First-principles data

r²SCAN+U predicts that La₂FeO₅ (Pnma) has an average Bader volume per La atom of 18.7 Å^3, an average Bader volume per Fe atom of 8.4 Å^3 and an average Bader volume per O atom of 14.9 Å^3.
r2SCAN meta-GGA predicts that SrFePtO₆ (P312) has an E_above_hull of 51 meV atom⁻¹, a cohesive energy (E_coh) of 4.68 eV/atom, a density ρ of 6.05 g/cm^3 and a heat of formation with spin-orbit effects included of -1.455 eV/atom.
vdW-DF3-opt1 predicts that 2H-YCuO₂ (P6₃/mmc) (-0.8% biaxial strain in the (10-10) plane) has a computed direct band gap of 2.816 eV.
r²SCAN+SOC predicts that CdZnSi₂As₄ (I4̄) has a valence-band split-off energy of 0.29 eV, a SOC-induced valence-band spin splitting of 6 meV, a valence-band spin-splitting constant of 0.26 eV Å and a spin splitting of the conduction band of 0.00 meV.
r²SCAN shifted to the HSE06 gap gives NaCaBiF₆ (P3) an energy at which direct absorption first reaches 1 per micrometre of 6.98 eV, a computed blueshift of the absorption onset from the bandgap of 0.47 eV, an energy at which direct absorption first reaches 10 per micrometre of 7.01 eV, an α_direct at λ = 589 nm of 0.00 per μm and an ideal solar cell efficiency for a 0.5 μm thick absorber with direct absorption only of 0.0 %.
r2SCAN meta-GGA predicts that Ca₂AlSi₃ (Imm2) has a dNN(Si–Si) of 2.31 Å, a shortest Al–Si bond length of 2.40 Å and a shortest Ca–Si bond length of 3.11 Å.
HSE06 hybrid DFT predicts that Te in place of Si at the interface of NiSi(001) on Si(001) (1.12×10¹⁴ per cm²) (remark: a nearly equal site gives another shift; an idealized interface; the same calculation in r2SCAN failed its lab check) has a change in the conduction-band Schottky barrier with dopant segregation (doped − undoped) of -0.19 eV.
r²SCAN+SOC predicts that Tl₂PbZrSe₄ (C2/c) (remark: The undoped crystal's own electrons and holes change the coefficient by 10 μV/K or more up to 10¹⁸ per cm³ at 900 K, and the second set's often at heavier doping and lower temperature too. Those values hang on the gap, and on giving electrons and holes the same relaxation time. r2SCAN usually makes a gap too narrow. HSE06 gives these bands a gap of 0.82 eV) has a thermoelectric power of the undoped crystal along its lowest-resistivity direction at 300 K of 175 uV/K, a thermoelectric power of the undoped crystal along its lowest-resistivity direction at 600 K of 120 uV/K, a thermoelectric power of the undoped crystal along its lowest-resistivity direction at 900 K of 151 uV/K, a Seebeck coefficient α without doping (second most conductive axis, T = 300 K) of 75 uV/K, a Seebeck coefficient α without doping (second most conductive axis, T = 600 K) of 72 uV/K and a Seebeck coefficient α without doping (second most conductive axis, T = 900 K) of 100 uV/K.